Calculated properties

| compound | symmetry | case | functional | result |
|---|---|---|---|---|
| orthorhombic BiCsO2 | Pbcm | - | r2SCAN+rVV10 | density 6.50 g/cm³; energy relative to the most stable decomposition products 43 meV atom⁻¹; atomization energy per atom 3.72 eV per atom |
| rhombohedral C2Hf3N2Ti | R3m | neutral vacant hafnium site (site 3 of 3), 32-site supercell | r²SCAN | mean outward NN displacement Δr around the defect 0.095 Å; greatest distance moved by any host atom 0.113 Å |
| tetragonal NbW2 | I4/mmm | - | PET-OMAD-S (machine-learned potential) | C44 89.86 GPa; ν_VRH 0.333; longitudinal wave velocity of the polycrystalline aggregate 4.813 km s⁻¹; transverse acoustic velocity v_T in polycrystalline form 2.409 km s⁻¹; Debye temperature from elastic wave velocities 317.4 K |
| rhombohedral F6IrRa | R-3 | - | r²SCAN | density 7.31 g/cm³; energy relative to the most stable decomposition products -137 meV atom⁻¹; atomization energy per atom 4.44 eV per atom |